DFT results

CsInO (Cmce) by r2SCAN+rVV10 => d_NN(In–O) 2.13 angstrom, d_NN(Cs–O) 2.99 angstrom
Ba4Ag3Au (Pm) by DFT (r2SCAN) => single-crystal elastic constant C44 13.7 GPa, single-crystal elastic constant C55 12.5 GPa, single-crystal elastic constant C66 15.4 GPa, single-crystal elastic constant C15 -0.3 GPa, single-crystal elastic constant C25 0.2 GPa, single-crystal elastic constant C35 0.5 GPa
Zr2SbO6 (Cc) by DFT (r2SCAN) => ρ 6.09 g/cm3, ΔE vs. competing phases 36 meV/atom, E_coh 6.40 eV/atom
RuRh2Pt6 (C2/m) by DFT (r2SCAN) => Drude plasma frequency 4.60 eV, r.m.s. Fermi speed 2.90 ×10⁵ m/s, product of resistivity and mean free path 7.65 ×10⁻¹⁶ Ω m², minimum plasma energy ħω_p 4.10 eV, largest principal value of ω_p 5.14 eV, resistivity scaling figure of merit ρλ for the best axis 6.45 ×10⁻¹⁶ Ω m²
Ag2Li2ZrO4 (C2/m) by r2SCAN+D3(BJ)-ATM => hole conductivity effective mass (directional harmonic mean) 1.220 m_0
MgCrN2 (R-3m) by DFT (PBEsol) => magnetic moment per atom 0.00 μB/atom
Pb2AuI7 (P-1), negative charge carriers (e⁻) by r2SCAN + spin-orbit coupling (remark: The undoped crystal's own electrons and holes change the coefficient by 10 μV/K or more up to 10¹⁹ per cm³ at 900 K, and the second set's often at heavier doping and lower temperature too. Those values hang on the gap, and on giving electrons and holes the same relaxation time. r2SCAN usually makes a gap too narrow. HSE06 gives these bands a gap of 1.29 eV) => S at carrier concentration 1e+18 cm⁻³ and T = 600 K -688 uV/K, S at carrier concentration 1e+19 cm⁻³ and T = 600 K -495 uV/K, S at carrier concentration 1e+20 cm⁻³ and T = 600 K -297 uV/K, S at carrier concentration 1e+21 cm⁻³ and T = 600 K -94 uV/K
Na2PbBiBr8 (P2/m) by r2SCAN+rVV10 => theoretical E_g^SOC 0.00 eV
Hg5S4Se (I4/mmm) by DFT (PBEsol) => theoretical band gap E_g 0.00 eV
K2MnF5·H2O (P2_1/m) by r2SCAN+U => mean on-site interatomic force constant (IFC) for K 40 N/m, mean on-site interatomic force constant (IFC) for Mn 430 N/m, mean on-site interatomic force constant (IFC) for O 558 N/m, mean on-site interatomic force constant (IFC) for H 276 N/m, mean on-site interatomic force constant (IFC) for F 105 N/m
Ac2PaN4 (Pbam) by DFT (r2SCAN) => Pa local moment 0.09 μB
ZrZn2 (P6_3/mmc) by DFT (r2SCAN) => bulk modulus 115 GPa